Cu2GeF6 [P42/mnm] by r2SCAN (remark: has imaginary modes) => largest imaginary phonon frequency -41 cm⁻¹
TiW3N4 [Pm-3m] by r2SCAN (remark: has imaginary modes) => largest imaginary phonon frequency -367 cm⁻¹, highest lattice vibrational frequency 604 cm⁻¹
CuN3 [I41/amd] by r²SCAN+rVV10 (remark: has imaginary modes) => largest imaginary phonon frequency -138 cm⁻¹, highest lattice vibrational frequency 2203 cm⁻¹, frequency of the highest longitudinal optical (LO) mode at the Γ point 2203 cm⁻¹
LaTiO2N [I212121] by r2SCAN (remark: has imaginary modes) => largest imaginary phonon frequency -68 cm⁻¹, highest lattice vibrational frequency 888 cm⁻¹, frequency of the highest longitudinal optical (LO) mode at the Γ point 888 cm⁻¹